Calculated properties

tungsten carbide W6C5 (C2/m) by DFT (LDA) → conventional cell volume (Z = 2) 233.8 Å³
GeSi10C (P3m1) by AM05 → unit cell volume 223.6 Å³, number of atoms in the cell 12
Li2TiF6 (lithium hexafluorotitanate) (Fm-3m) by DFT (LDA) → unit cell volume 406.9 Å³, number of formula units Z 4, volume per atom 11.30 Å³
Sr8Y3Cu8CrNb4O32 (P1) by r²SCAN+U → volume of the unit cell (Z = 1) 689.4 Å³